DFT results

With r2SCAN, we obtain for hexagonal Hf₃SnC₂ [P6₃/mmc, No. 194] a density of 11.95 g/cm³, an energy above competing phases of -16 meV/atom, a cohesive energy of 7.21 eV/atom and a states at Fermi level of 0.26 per eV per atom. In the lab, Hf3SnC2 (P63/mmc) shows a density of 12.3 g/cm³ (theoretical density from lattice parameters).
With r2SCAN, we obtain for tetragonal Na₂Fe₂O₅ [P4/nmm, No. 129] a density of 3.54 g/cm³, an energy above competing phases of 91 meV/atom and a cohesive energy of 4.40 eV/atom.